Simulation summary

Q: What does LDA (rigid bands) give for a 1% tensile-strained H/Ge3/H film with a sheet hole concentration of 16.5×10¹² cm⁻²?
A: The gate voltage is -1.43 V and the capacitance-equivalent thickness is 1.72 nm.